Computed values

compound & space group & case & method & surface electron affinity [eV] \\
\hline
Ta3BiO9 & P21/m & (001) facet, outermost layer 2 O, subsurface Bi, from the bulk band edges & DFT-HSE06 & 3.19 \\